- AgMgBa in Pnma, no. 62: r2SCAN meta-GGA ratio of absorption cross-section to particle volume for a small sphere suspended in water at wavelengths of 400 to 700 nm 32 μm²/μm³, ratio of absorption cross-section to particle volume for a small sphere suspended in water at wavelengths of 700 to 1350 nm 5.9 μm²/μm³